Computed values

Within r2SCAN+rVV10, monoclinic C11H11N3O (P21) is found to have an energy above hull of 193 meV/atom, a cohesive energy of 5.01 eV/atom and a density of 1.41 g/cm³.